LaPtZnGa₂ (Imm2); r²SCAN; abs. cross section per particle volume (small sphere in water, 400–700 nm): 20 μm²/μm³; abs. cross section per particle volume (small sphere in water, 700–1350 nm): 4.6 μm²/μm³
Sc₂PTe (R3m); r²SCAN; abs. cross section per particle volume (small sphere in water, 400–700 nm): 12 μm²/μm³; abs. cross section per particle volume (small sphere in water, 700–1350 nm): 4.1 μm²/μm³
Sr₅Sn₄ (C2/m); r²SCAN; abs. cross section per particle volume (small sphere in water, 400–700 nm): 14 μm²/μm³; abs. cross section per particle volume (small sphere in water, 700–1350 nm): 3.5 μm²/μm³
CaNiZn (P6₃/mmc); r²SCAN; abs. cross section per particle volume (small sphere in water, 400–700 nm): 19 μm²/μm³; abs. cross section per particle volume (small sphere in water, 700–1350 nm): 7.1 μm²/μm³
Ni₂Cu (P-3m1); r²SCAN; abs. cross section per particle volume (small sphere in water, 400–700 nm): 17 μm²/μm³; abs. cross section per particle volume (small sphere in water, 700–1350 nm): 3.8 μm²/μm³
YSc₂Pt (Immm); r²SCAN; abs. cross section per particle volume (small sphere in water, 400–700 nm): 25 μm²/μm³; abs. cross section per particle volume (small sphere in water, 700–1350 nm): 6.9 μm²/μm³
YCu₃Ga₂ (P6₃/mmc); r²SCAN; abs. cross section per particle volume (small sphere in water, 400–700 nm): 25 μm²/μm³; abs. cross section per particle volume (small sphere in water, 700–1350 nm): 4.5 μm²/μm³
Sr2Pt8As (Amm2); r²SCAN; abs. cross section per particle volume (small sphere in water, 400–700 nm): 17 μm²/μm³; abs. cross section per particle volume (small sphere in water, 700–1350 nm): 4.4 μm²/μm³
Sc₂RuCu (P4/mmm); r²SCAN; abs. cross section per particle volume (small sphere in water, 400–700 nm): 17 μm²/μm³; abs. cross section per particle volume (small sphere in water, 700–1350 nm): 7.4 μm²/μm³
ZrTiSbAs (P-6m2); r²SCAN; abs. cross section per particle volume (small sphere in water, 400–700 nm): 13 μm²/μm³; abs. cross section per particle volume (small sphere in water, 700–1350 nm): 5.7 μm²/μm³
hexagonal LuH₃; r²SCAN; abs. cross section per particle volume (small sphere in water, 400–700 nm): 4.8 μm²/μm³; abs. cross section per particle volume (small sphere in water, 700–1350 nm): 0.05 μm²/μm³
TiNbGe (P-62m); r²SCAN; abs. cross section per particle volume (small sphere in water, 400–700 nm): 14 μm²/μm³; abs. cross section per particle volume (small sphere in water, 700–1350 nm): 3.4 μm²/μm³
VZnGa (P4/nmm); r²SCAN; abs. cross section per particle volume (small sphere in water, 400–700 nm): 7.2 μm²/μm³; abs. cross section per particle volume (small sphere in water, 700–1350 nm): 2.6 μm²/μm³
La₂RuZn₂ (C2/m); r²SCAN; abs. cross section per particle volume (small sphere in water, 400–700 nm): 16 μm²/μm³; abs. cross section per particle volume (small sphere in water, 700–1350 nm): 4.7 μm²/μm³
CaBe2Ge2-type GdIr₂Si₂; r²SCAN; abs. cross section per particle volume (small sphere in water, 400–700 nm): 17 μm²/μm³; abs. cross section per particle volume (small sphere in water, 700–1350 nm): 6.3 μm²/μm³
Np₂AsN₂ (P-3m1); r²SCAN; abs. cross section per particle volume (small sphere in water, 400–700 nm): 14 μm²/μm³; abs. cross section per particle volume (small sphere in water, 700–1350 nm): 4.8 μm²/μm³